{"formula": "In2Te", "sg": "#63", "xc": "HISS+SOC", "volume of the conventional unit cell [Å³]": 367.9, "number of formula units Z": 4, "volume per atom [Å³]": 30.66}
{"formula": "Nb3WC4", "sg": "#166", "xc": "r2SCAN meta-GGA", "cell volume (hexagonal axes, 24 atoms) [Å³]": 269.8}
{"formula": "Cr4CP2", "sg": "P-62m", "xc": "r2SCAN meta-GGA", "unit cell volume [Å³]": 248.2, "number of atoms in the cell": 21}
{"formula": "double perovskite Ca3WO6", "xc": "r²SCAN+D4", "conventional cell volume (20 atoms) [Å³]": 254.8}
{"formula": "Ni5Pd3", "sg": "#123", "xc": "r2SCAN meta-GGA", "unit cell volume [Å³]": 98.16, "number of atoms in the cell": 8}
{"formula": "TlYS2", "sg": "#166", "xc": "r²SCAN+rVV10", "unit cell volume (hexagonal axes) [Å³]": 309.5, "number of atoms in the cell": 12, "volume per atom [Å³]": 25.79}
{"formula": "MgLa2TiO6", "sg": "#12", "xc": "GGA-PBEsol", "conventional cell volume (20 atoms) [Å³]": 239.6, "volume per atom [Å³]": 11.98}
{"formula": "BaP15", "sg": "P-1", "xc": "r²SCAN+rVV10", "unit-cell volume (Z = 2) [Å³]": 708.5}
{"formula": "Li2SiTe3", "sg": "Imm2", "xc": "vdW-DF-C09", "conventional cell volume [Å³]": 353.4, "number of formula units Z": 2}
{"formula": "TaSi", "sg": "Immm", "xc": "r2SCAN meta-GGA", "unit cell volume [Å³]": 131.0, "number of atoms in the cell": 8, "volume per atom [Å³]": 16.37}
{"formula": "Ta6SnPb", "sg": "#200", "xc": "PET-OMat-S (machine-learned potential)", "volume of the conventional unit cell [Å³]": 152.7, "number of atoms in the cell": 8}
{"formula": "HfTiCo3GeSi3", "sg": "#6", "xc": "GGA-PBE", "unit cell volume (Z = 1) [Å³]": 123.2}